Simulation summary

At the r2SCAN+U level, triclinic FeZnP$_{2}$O$_{7}$ (P$\bar{1}$) shows a rigidity modulus of 48.9 GPa, a Young's modulus E of 128 GPa, a ν of 0.31, a mass per unit volume of 4.02 g/cm³, a bulk modulus B of 101 GPa and a universal elastic anisotropy index of 1.1. At the r2SCAN+rVV10 level, orthorhombic ScCoCsSe$_{3}$ (Cmcm) shows a magnetic moment of 0.00 μ_B/atom. According to r²SCAN, rhombohedral Al$_{3}$Ga$_{2}$PSb$_{4}$ (R3m) has a lattice parameter a of 4.258 Å, a c-axis lattice parameter of 52.17 Å, a mass per unit volume of 4.491 g/cm³, a mean NN distance of 2.571 Å, a shortest bond length from P to its first coordination sphere of 2.381 Å and a maximum first-shell P–neighbour separation r$_{max}$ of 2.542 Å. At the r²SCAN level, the (101) surface of SrMgSi (Pnma) (ending in SrSi over Sr, from the bulk band edges) shows a surface IP of 2.45 eV.